GGA-PBEsol predicts that NaCl-type strontium sulfide (-1% [001] uniaxial strain) has a Poisson's ratio (Voigt–Reuss–Hill average) of 0.237, a longitudinal acoustic velocity (polycrystalline average) of 5.200 km/s, a vt (polycrystal) of 3.054 km/s and a Debye temperature from elastic constants of 338.6 K.